First-principles data

* MgPtTe (F-43m), I-for-Te substitution (ITe), substitution level 1/8: PET-OMat-S (machine-learned potential) substitution energy 0.92 eV
* Hf5Zr2C3N4 (Cm), O-for-N substitution (ON) (site 3 of 4), substitution level 1/12: DFT (r2SCAN) substitution energy -1.53 eV
* L12 FePt3 (Pm-3m), Rh-for-Fe substitution (RhFe), substitution level 1/8: DFT (r2SCAN) (remark: not the ground state; doubtful) substitution energy 1.06 eV
* Mo2SSe2Te (Cm), Sb-for-Te substitution (SbTe) (site 2 of 2), substitution level 1/4: r2SCAN+D3(BJ) substitution energy 1.28 eV
* Fr2BeSe2 (Ibam), Cu-for-Be substitution (CuBe), substitution level 1/6: r2SCAN+D3(BJ) substitution energy 1.68 eV
* TaCoSi (F-43m), W-for-Ta substitution (WTa), substitution level 1/8: rVV10 substitution energy 1.60 eV
* hexagonal GeSb4Te7 (P-3m1), Pt substituting for Ge, 1 in 4: DFT (LDA) (remark: doubtful: it includes the strain energy of another functional's geometry) substitution energy 0.68 eV
* Ba3SrPt (R-3m), Eu-for-Sr substitution (EuSr), substitution level 1/7: DFT (r2SCAN) (remark: doubtful: it includes the strain energy of another functional's geometry) substitution energy 0.21 eV